DFT results

| Crystal | Symmetry | System | Theory | Remark | Result |
|---|---|---|---|---|---|
| Sn$_3$In$_{12}$Mg | P4/mmm, no. 123 | neutral vacant Sn site (site 1 of 2), calculated in a cell of 32 atoms | HSE06 | - | electronic DOS in a window of about ±0.4 eV centered on the Fermi energy 0.396 states/eV per atom |
| Cu$_3$Pd$_2$ | C2/m, no. 12 | Ni substituting for Pd, 1 of 12 replaced | PBEsol | - | electronic DOS in a window of about ±0.4 eV centered on the Fermi energy 0.510 states/eV per atom |
| HfTiPd6 | P4/mmm | 1 + 1 superlattice | r2SCAN+SOC | - | electronic DOS in a window of about ±0.4 eV centered on the Fermi energy 0.668 states/eV per atom |
| Ge$_3$Sc$_2$Se$_3$Te$_3$ | R3m, no. 160 | - | HSE06 | - | electronic DOS in a window of about ±0.4 eV centered on the Fermi energy 0.127 states/eV per atom |
| Pt$_3$ZnTi$_8$ | C2/m, no. 12 | - | SOGGA | - | electronic DOS in a window of about ±0.4 eV centered on the Fermi energy 0.757 states/eV per atom; E$_{mix}$ (ref. Ti$_2$Pt and Ti$_2$Zn, both I4/mmm) 0.968 meV/atom |
| La$_6$As$_2$P$_3$Se | P-1, no. 2 | Si substituting for As, 1 of 6 replaced | PBEsol | doubtful: the average over energy may be far from the value at the Fermi level itself, and can even change the other way | electronic DOS in a window of about ±0.4 eV centered on the Fermi energy 0.237 states/eV per atom |
| Pt8NiAu | P4/m | - | MS-B86bl | - | electronic DOS in a window of about ±0.4 eV centered on the Fermi energy 1.121 states/eV per atom; spin polarization around the Fermi energy -7.76 %; highest spin moment of any atom 1.124 Bohr magnetons |
| IrMn | P4/mmm | - | BLYP+SOC | - | electronic DOS in a window of about ±0.4 eV centered on the Fermi energy 0.996 states/eV per atom; highest spin moment of any atom 2.001 Bohr magnetons; maximum absolute m$_{orb}$ over all atomic sites 0.097 Bohr magnetons |